Computed values

Heusler LuPd2In by r²SCAN -> net magnetic moment μ 0.00 μ_B/atom
NaLaTi2O6 (space group R32, rhombohedral) by r²SCAN -> average volume per atom 11.5 A^3/atom
Be3P2 (space group P4_2/nmc, tetragonal) by r²SCAN+rVV10 -> ρ 2.25 g/cm³, formation energy with respect to competing phases -89 meV atom⁻¹, cohesion energy 4.08 eV atom⁻¹ [experiment: Be3P2 (Mn2O3 type, Ia-3): density = 2.234 g/cm³]
Ti2CN (space group R-3m, rhombohedral) by r²SCAN -> DOS within ~0.2 eV of EF 0.321 states/eV per atom, avg. Fermi velocity vF 6.196 10⁵ m/s, direction-averaged Drude plasma frequency 6.293 eV, ab-plane unscreened plasma frequency 6.397 eV, unscreened plasma frequency along c 6.081 eV, directionally averaged resistivity–mean free path product 8.703 10⁻¹⁶ Ω m²
CsYbBr3 (space group Pm-3m, cubic) by r²SCAN+rVV10 -> average volume per atom 36.1 A^3/atom
MnSeO3 (space group R3c, rhombohedral), double counting: following, kelvin: 600 by PBEsol+DMFT at 600 K, paramagnetic -> Eg (DMFT, paramagnetic) 4.1 eV, largest long-lived local moment along one axis in paramagnetic DMFT 4.9 Bohr magnetons, largest instantaneous local magnetic moment along one axis from DMFT 4.89 Bohr magnetons
CdBeSSe (space group P3m1, trigonal) by PET-OMat-S (machine-learned potential) -> formation energy per atom -0.68 eV atom⁻¹
TlS (space group I4/mcm, tetragonal) by GGA-PBE -> formation energy per atom -0.21 eV atom⁻¹ [experiment: formation enthalpy = -52.72 kJ/mol (298 K)]